First-principles data

Calculations on Ge1 Ho1 Ti1 [P4/nmm, no. 129] with r2SCAN yield an elastic constant C11 of 151 GPa, an elastic constant C12 of 85.5 GPa, an elastic constant C13 of 48.3 GPa, an elastic constant C33 of 186 GPa, an elastic constant C44 of 61.0 GPa and an elastic constant C66 of 99.3 GPa.
With r2SCAN, we obtain for the (010) surface plane of B6 Ta2 Ti3 [Cmmm, no. 65] a r²SCAN ΔE_ads(H) of -1.17 eV.
Calculations on Ca2 Mg1 Pt2 Sn3 [Cm, no. 8] with r2SCAN yield a resistivity–mean free path product along the worst axis of 30.7 ×10⁻¹⁶ Ω m².
With r2SCAN+D3(BJ), we obtain for ZrNi2Te3 [P21/m] an electronic DOS in a window of about ±0.4 eV centered on the Fermi energy of 0.770 states/eV per atom.